Within DFT-r2SCAN, YAu4In3 (space group R-3m) is found to have a D(E_F) of 0.40 per eV per atom.
Within DFT-r2SCAN, Ni2Si on ZnTe(110) is found to have an interface energy E_int of 1.52 J m-2.
Ba2AgCuTe2F2 (space group P-4m2) was studied in DFT-r2SCAN, where its CBM effective mass equals 0.36 m_e.
Within DFT-r2SCAN, MgPd2Si (space group Cmcm) is found to have an interband imaginary permittivity ε″ at 3 eV of 9.0 and an interband imaginary permittivity ε″ at 5 eV of 6.6.
Holes in Sr2GaGeP (space group P21/m) was studied in HSE06 + spin-orbit coupling, where its thermopower at 300 K for a doping level of 1e+18 cm⁻³ equals 370 μV K⁻¹, its thermopower at 300 K for a doping level of 1e+19 cm⁻³ equals 184 μV K⁻¹ and its thermopower at 300 K for a doping level of 1e+20 cm⁻³ equals 61 μV K⁻¹.
Hf4NbVC6 (space group C2/m) was studied in SOGGA11, where its heat of formation equals -1.09 eV per atom.
O vacancy in TiSn9O20 (space group C2/m) (site 4i at 0.06 0 0.25) was studied in DD-RSH-CAM (remark: further charges may be stable), where its (2+/0) thermodynamic transition level above the valence band edge equals 3.66 eV and its (2+/0) thermodynamic transition level below the conduction band edge equals 0.81 eV.
A dilute Bi impurity in AlTiN2 (space group P4/mmm) was studied in DFT-r2SCAN (remark: it replaces Al; with a chemical potential of -2.23 eV for the replaced atom), where its enthalpy of dissolution of the solute from its elemental form equals 5.64 eV.
amorphous Al56Zr39Ta5 oxide was studied in r2SCAN+rVV10 (remark: a learned potential made the glass), where its Cahill–Pohl κ_min at 300 K equals 1.2 W/mK, its κ_min (Cahill-Pohl, high-T limit) equals 1.5 W/mK, its longitudinal sound velocity equals 6.50 km/s and its shear wave speed equals 3.47 km/s.
Mn3Si (trimanganese silicide) (space group Pmmn) was studied in DFT-r2SCAN, where its elastic stiffness constant C44 equals 68.9 GPa, its elastic stiffness constant C55 equals 43.6 GPa and its elastic stiffness constant C66 equals 67.2 GPa.
AsSeCl (space group P21/c) was studied in DFT-HSE06, where its calculated minimum direct band gap equals 2.30 eV and its calculated E_g^SOC equals 1.94 eV.
NaSrNpBr6 (space group P-31c) was studied in r2SCAN+rVV10, where its hole effective mass along the c axis equals 49 m_e.
Within r2SCAN + spin-orbit coupling, cerussite (PbCO3) (space group Pnma) is found to have a valence-band spin splitting Δ_v of 0.00 meV, a valence-band spin-splitting coefficient α of 0.00 eV Å, a spin splitting of the conduction band of 0.00 meV and a CB spin-splitting coefficient α of 0.00 eV Å.
Within DFT-HSE06, RbLiZnSe2 (space group I-4m2) is found to have a calculated widest band gap in the vicinity of the Fermi level of 2.864 eV and a calculated HOMO-LUMO gap of 2.864 eV.
Within DFT-PBEsol, CsLi2ScBr6 (space group R-3) is found to have a static dielectric constant of 7.5.
Si11Ti33Zr56 glass was studied in DFT-r2SCAN (remark: a learned potential made the glass; this method failed its lab check), where its thermal conductivity at 600 K equals 9.38 W/mK.
Within r2SCAN+rVV10, KErTe4 (space group P4/nbm) is found to have a density-of-states mass of conduction electrons of 2.9 m_e, a N_c at 300 K of 1.3e+20 per cm³, a ΔE to next CB of 0.00 eV, an effective mass of holes of 0.38 m_e, a hole DOS mass m_dh of 0.81 m_e and a 300 K effective density of valence-band states N_V of 1.8e+19 per cm³.
PbMgSnS3 (space group P3m1) was studied in DFT-PBEsol, where its heat of formation equals -0.79 eV per atom.
Na4(AsO4)(OH) (space group Pnma) was studied in DFT-r2SCAN, where its Na-projected mean phonon frequency equals 192 cm^-1, its H-projected mean phonon frequency equals 1608 cm^-1, its As-projected mean phonon frequency equals 326 cm^-1 and its O-projected mean phonon frequency equals 403 cm^-1.
Sr3LaMn2W2O12 (space group P1) was studied in r2SCAN+U and HSE06, where its largest squared electromechanical coupling factor for thickness-shear vibration equals 0.7 %, its maximum effective transverse piezoelectric coefficient e_31,f equals 0.32 C/m2 and its maximum thin-film energy harvesting figure of merit equals 0.43 GPa.
Within DFT-r2SCAN, AgBS2 (space group R3c) (at 300 K) is found to have a cubic-to-harmonic force ratio in percent at classical thermal displacements of 17.
CuPt3O6 (space group Cmmm) was studied in DFT-r2SCAN, where its m(Cu) equals 0.58 μB.
As measured, BaAl2O4 (P63) has a refractive index of 1.683 (at 589 nm). Within DFT-r2SCAN, paraelectric barium aluminum oxide is found to have an optical dielectric constant of 2.86, an ionic contribution to the dielectric constant of 9.76, an index of refraction (n) of 1.69, a birefringence Δn of 0.010, a normal-incidence reflectance below the band gap of 0.066 and an optical polarizability of 9.52 Å³ per formula unit.
In experiments on unstrained NbCo2 (MgCu2 type, Fd-3m), the band gap is 0 eV (a metal, no gap). NbCo2 (space group P63/mmc) (-1.5% uniaxial strain along [0001], other dimensions held) was studied in DFT-HSE06, where its calculated bandgap equals 0.00 eV.